Calculated properties

* thulium oxysulfide (Tm₂O₂S) in P3̄m1: r²SCAN vibrational free energy (50 K) 52 meV/atom, vibrational free energy (100 K) 50 meV/atom, vibrational free energy (200 K) 38 meV/atom, vibrational free energy (298 K) 18 meV/atom, vibrational free energy (600 K) -84 meV/atom, vibrational free energy (1000 K) -277 meV/atom